{"formula": "AlFe₆Si", "sg": "No. 123", "xc": "r2SCAN + SOC", "magnetic anisotropy ΔE [meV per magnetic atom]": 0.0070, "κ (magnetic hardness)": 0.17, "spin contribution to the magnetization [T]": 1.79, "measured": "Fe3Al0.5Si0.5 (alloy): saturation moment per atom = 1.38 μB (10 K, spontaneous magnetisation, vibrating sample magnetometer)"}
{"formula": "Pt₃Ir₃V₂", "sg": "No. 187", "xc": "r2SCAN + SOC", "magnetic anisotropy ΔE [meV per magnetic atom]": -0.13, "spin contribution to the magnetization [T]": 0.07}
{"formula": "Zn₂IrNi₉", "sg": "No. 123", "xc": "r2SCAN + SOC", "magnetic anisotropy ΔE [meV per magnetic atom]": 0.59, "κ (magnetic hardness)": 6.21, "theoretical limit of the magnetic energy product (BH)_max [kJ/m³]": 46, "spin contribution to the magnetization [T]": 0.48}
{"formula": "CrAl₂La₃O₉", "sg": "No. 164", "xc": "r2SCAN + SOC", "magnetic anisotropy ΔE [meV per magnetic atom]": 0.010}
{"formula": "MnNiCs₂S₄", "sg": "No. 70", "xc": "r2SCAN + SOC", "magnetic anisotropy ΔE [meV per magnetic atom]": 0.044}
{"formula": "VSe₂", "sg": "No. 12", "xc": "r2SCAN + SOC", "magnetic anisotropy ΔE [meV per magnetic atom]": 0.11, "κ (magnetic hardness)": 2.83, "theoretical limit of the magnetic energy product (BH)_max [kJ/m³]": 8, "spin contribution to the magnetization [T]": 0.20}